Q: What does HSE give for D03 Fe3Ga [Fm-3m] (+6.75% shear strain between [001] and [110]) (remark: doubtful: the cells may be in different spin or electronic states, so their differences needn't come from the stated change; without LO-TO splitting)?
A: The highest-frequency Γ mode without LO–TO splitting is 280 1/cm.

Task: estimate the r²SCAN result for Ga₄N₃P [P3m1] (remark: without LO-TO splitting).
Answer: highest-frequency Γ mode without LO–TO splitting 669 1/cm

Q: What does GGA-PBEsol give for InPdPt [C2/m] ([010], [001] shear strain component = +1.8%) (remark: without LO-TO splitting)?
A: The highest-frequency Γ mode without LO–TO splitting is 192 1/cm.

Task: estimate the PET-OMat-S (machine-learned potential) result for Ni6AlTe2 [I4mm] (remark: without LO-TO splitting).
Answer: highest-frequency Γ mode without LO–TO splitting 322 1/cm